DFT results

Within DD-RSH-CAM with spin-orbit coupling, SnGeSeS (space group P21/m) is found to have an offset of the lowest direct gap above the band gap calculated with DD-RSH-CAM of 0.25 eV.